{"compound": "Zn₂Al₃", "space_group": "P-3m1", "method": "DFT (PBEsol)", "average DOS within approximately ±0.2 eV of the Fermi level [states/eV per atom]": 0.387}
{"compound": "Mo₂Mn", "space_group": "I4/mmm", "method": "r2SCAN+SOC", "remark": "not the ground state", "average DOS within approximately ±0.2 eV of the Fermi level [states/eV per atom]": 1.046, "maximum local spin moment [μB]": 3.133, "maximum absolute local orbital moment [μB]": 0.014}
{"compound": "cubic MoC", "space_group": "Fm-3m", "method": "vdW-DF-cx", "average DOS within approximately ±0.2 eV of the Fermi level [states/eV per atom]": 0.650, "Fermi-surface average of v_F [10⁵ m/s]": 5.708, "total energy with respect to the WC structure type [meV per atom]": 299.5}
{"compound": "LiYbCd", "space_group": "P-6m2", "system": "ε = -4.5% along [11-20], all other strain components zero", "method": "DFT (PBEsol)", "average DOS within approximately ±0.2 eV of the Fermi level [states/eV per atom]": 0.703, "strain energy E_s [meV per atom]": 8.827, "uniaxial normal stress (compression negative) [GPa]": -2.450}